Computed values

Q: What does DFT (r2SCAN) give for InGa3O6 (P-1)?
A: The formation energy is -2.0 eV/atom.

Task: estimate the DFT (r2SCAN) result for the zirconium cadmium oxide Zr3CdO (Cmcm).
Answer: formation energy -1.2 eV/atom

Task: estimate the LAK result for RbTiO(PO4) (Pna21).
Answer: formation energy -2.9 eV/atom

Task: estimate the HSEsol result for the cesium cadmium telluride Cs2Cd5Te6 (P-4m2).
Answer: formation energy -0.7 eV/atom

Q: What does DFT (r2SCAN) give for FeNi intermetallic (P-3m1)?
A: The formation energy is 0.0 eV/atom.

Q: What does DFT-PBEsol give for B5P2As2Sb (R3m)?
A: The formation energy is 0.0 eV/atom.

Q: What does PET-OMat-S (machine-learned potential) give for WZr3Si3Ge (Pm)?
A: The formation energy is -0.6 eV/atom.

Task: estimate the DFT (r2SCAN) result for the tungsten copper selenide WCuSe2 (P63mc).
Answer: formation energy 0.0 eV/atom

Q: What does DFT-PBEsol give for In5GaAl2N4Sb4 (Pm)?
A: The formation energy is 0.1 eV/atom.

Task: estimate the OFR2 result for GeV3C3Sn (Amm2) (remark: doubtful: it includes the strain energy of another functional's geometry).
Answer: formation energy 0.3 eV/atom

Q: What does r²SCAN+U give for Ca12Fe8HfZr7Si4O48 (P-1)?
A: The formation energy is -3.1 eV/atom.

Q: What does r²SCAN+SOC give for Ba2LaAg6 intermetallic (P6/mmm) (remark: doubtful: it includes the strain energy of another functional's geometry)?
A: The formation energy is -0.3 eV/atom.

Task: estimate the SevenNet-0 (machine-learned potential) result for BaAuGe2 (Cmcm).
Answer: formation energy -0.6 eV/atom

Task: estimate the DFT (r2SCAN) result for CoGa2O4 (Fd-3m).
Answer: formation energy -1.8 eV/atom

Task: estimate the DFT (r2SCAN) result for Sc5NiGa2 intermetallic (Pbam).
Answer: formation energy -0.5 eV/atom

Q: What does DFT (r2SCAN) give for CaZn2F6 (P-31m)?
A: The formation energy is -3.1 eV/atom.

Task: estimate the DFT (r2SCAN) result for the potassium titanium oxide K4TiO4 (P-421c).
Answer: formation energy -2.2 eV/atom

Q: What does WC give for Rh2Pd3 intermetallic (I4/mmm) (remark: doubtful: it includes the strain energy of another functional's geometry)?
A: The formation energy is 0.1 eV/atom.

Q: What does DFT (r2SCAN) give for the calcium lanthanum cerium nitride Ca3La7Ce3N13 (Cm)?
A: The formation energy is -1.5 eV/atom.

Task: estimate the r²SCAN+D3(BJ)-ATM result for CdSiP2 chalcopyrite.
Answer: formation energy -0.3 eV/atom
When CdSiP2 (I-42d) is measured, the formation enthalpy is -108.8 kJ/mol.

Q: What does DFT (r2SCAN) give for Ti12ZnSn3 (Pmmm)?
A: The formation energy is -0.3 eV/atom.

Task: estimate the PET-OMAD-S (machine-learned potential) result for InGa3P3As (Cm).
Answer: formation energy -0.3 eV/atom

Task: estimate the DFT (r2SCAN) result for Ta5NbSn2 intermetallic (P-4m2).
Answer: formation energy -0.1 eV/atom

Q: What does DFT (r2SCAN) give for the barium lanthanum tin oxide BaLa2SnO6 (R3)?
A: The formation energy is -2.9 eV/atom.